Computed values

rhombohedral Na2BaAg2Sb2 (R-3m); r²SCAN+rVV10 shifted to the HSE06 gap; long-wavelength limit of the optical refractive index n∞ 3.41; electronic dielectric constant 11.7; n(589 nm) 4.19; zero-frequency electronic birefringence Δn(0) 0.829; birefringence Δn at 589 nm 1.078; energy at which direct absorption first reaches 1 per micrometre 0.82 eV
monoclinic PaSn2Br8 (C2/m); r²SCAN+rVV10 shifted to the HSE06 gap; long-wavelength limit of the optical refractive index n∞ 1.99; electronic dielectric constant 3.94; n(589 nm) 2.04; zero-frequency electronic birefringence Δn(0) 0.135; birefringence Δn at 589 nm 0.153; Abbe number Vd 24
triclinic InPSeS3 (P1); r²SCAN+rVV10 shifted to the HSE06 gap; long-wavelength limit of the optical refractive index n∞ 2.41; electronic dielectric constant 5.83; n(589 nm) 2.56; zero-frequency electronic birefringence Δn(0) 0.097; birefringence Δn at 589 nm 0.108; Abbe number Vd 13
rhombohedral Rb2AgSc3F12 (R-3m); r²SCAN shifted to the HSE06 gap; long-wavelength limit of the optical refractive index n∞ 1.46; electronic dielectric constant 2.14; n(589 nm) 1.47; zero-frequency electronic birefringence Δn(0) 0.048; birefringence Δn at 589 nm 0.051; Abbe number Vd 72